Calculations on Ti3NbSi2 [Cmcm] with PET-OMat-S (machine-learned potential) yield a unit cell volume of 380.0 Å³ and a number of atoms in the cell of 24.
With DFT-PBEsol, we obtain for ZrWSi [P-62m] a unit cell volume of 148.0 Å³ and a number of atoms in the cell of 9.
With vdW-DF2, we obtain for ZrWSe2Te2 [P3m1] a unit cell volume (6 atoms) of 175.4 Å³.
Calculations on Ca3Zr4TaN8 [R-3m] with DFT-r2SCAN yield a unit cell volume (hexagonal axes) of 600.5 Å³ and a number of atoms in the cell of 48.
With DFT-r2SCAN, we obtain for CdZnSiSe4 [I-4] a unit cell volume (Z = 2) of 348.7 Å³.
Calculations on CsScS2 [P63/mmc] with DFT (LDA) yield a unit cell volume (Z = 2) of 191.5 Å³ and a volume per atom of 23.93 Å³.
Calculations on SrPuO2Br [P2_1/m] with r2SCAN+U yield a unit cell volume (10 atoms) of 230.6 Å³.
With SevenNet-l3i5 (machine-learned potential), we obtain for Sc6CoO12 [R-3] a unit cell volume (hexagonal axes) of 644.6 Å³ and a number of atoms in the cell of 57.
Calculations on HoAu2 [I4/mmm] with PBE0 yield a unit cell volume (Z = 2) of 123.1 Å³ and a volume per atom of 20.52 Å³.
Calculations on Cu15In4CrS20 [I-4] with r2SCAN+rVV10 yield a unit cell volume (Z = 2) of 1488 Å³.
Calculations on CaCuN [P4_2/mmc] with DFT-r2SCAN yield a unit cell volume of 90.84 Å³, a number of atoms in the cell of 6 and a volume per atom of 15.14 Å³.
With DFT-HSE06, we obtain for ordered Sn0.75Ge0.25O2 [Immm] a unit cell volume (24 atoms) of 271.7 Å³ and a volume per atom of 11.32 Å³.